DFT results

Y0.125Sc0.875VO4 (space group I41/amd), random solid solution / HSE / band gap from the valence band maximum to the conduction band edge near k = (0, 0, 0.19) 4.35 eV